With r2SCAN+D3(BJ), we obtain for Sc2S2Se (R-3m) a volume of the unit cell (hexagonal axes) of 334.1 Å³ and a number of atoms in the cell of 15.
With SevenNet-l3i5 (machine-learned potential), we obtain for SmTeF (P4/nmm) a volume of the unit cell of 132.7 Å³, a number of formula units Z of 2 and a volume per atom of 22.11 Å³.
Calculations on Hg2SSe (R-3m) with DFT (PBE) yield a volume of the unit cell (hexagonal axes) of 276.4 Å³ and a number of formula units Z of 3.
With PBE+D3(BJ), we obtain for Cd4S3Se (P3m1) a volume of the unit cell (8 atoms) of 206.2 Å³ and a volume per atom of 25.78 Å³.
Calculations on orthorhombic-II HfO2 with DFT (PBEsol) yield a volume of the unit cell (Z = 4) of 117.5 Å³.
Calculations on Cs2(OH)2·H2O (C2) with DFT (r2SCAN) yield a volume of the unit cell (18 atoms) of 287.3 Å³.
Calculations on NiHgC4N4S4 (I-4) with DFT (PBEsol) yield a volume of the unit cell (Z = 2) of 600.0 Å³.
With DFT (PBEsol), we obtain for chalcopyrite SnZnAs2 a volume of the unit cell (16 atoms) of 400.3 Å³ and a volume per atom of 25.02 Å³.
With DFT (r2SCAN), we obtain for W3BaN6 (P63/mcm) a volume of the unit cell (20 atoms) of 299.6 Å³.
Calculations on Ru3Ir (P-6m2) with DFT (PBEsol) yield a volume of the unit cell (Z = 1) of 53.94 Å³ and a volume per atom of 13.49 Å³.
With DFT (PBE), we obtain for Li3As (Pm-3m) a volume of the unit cell of 63.00 Å³, a number of formula units Z of 1 and a volume per atom of 15.75 Å³.
With r2SCAN+rVV10, we obtain for LaPbKBr6 (P-31c) a volume of the unit cell (Z = 2) of 690.5 Å³ and a volume per atom of 38.36 Å³.
Calculations on Ba4Mg3In (P4/mmm) with DFT (r2SCAN) yield a volume of the unit cell (Z = 1) of 328.2 Å³.
Calculations on TaAlO4 (Cmmm) with hybrid DFT (HSE06) yield a volume of the unit cell of 123.6 Å³ and a number of formula units Z of 2.
Calculations on AuNa2 (I4/mcm) with DFT (r2SCAN) yield a volume of the unit cell (Z = 4) of 299.2 Å³.
Calculations on AlPtFeMn (F-43m) with DFT (r2SCAN) (remark: doubtful: the run may have ended in a false, metastable or unconverged electronic or spin state) yield a volume of the unit cell of 216.1 Å³, a number of atoms in the cell of 16 and a volume per atom of 13.51 Å³.